Simulation summary

CsAcSeS in P2/m, No. 10 by r2SCAN+D3(BJ)-ATM → volume 36.5 Å³/atom
ordered SrSe₀.₅S₀.₅ in R3̄m, No. 166 by r2SCAN+rVV10 → formation energy -2.43 eV/atom
Al(SeO₃)₂·2H₂O in P2₁/c, No. 14 by DFT-HSE06 → calculated gap of one spin 6.34 eV
MgCuZn2Se4 in I-42m by DFT-r2SCAN → volume 23.0 Å³/atom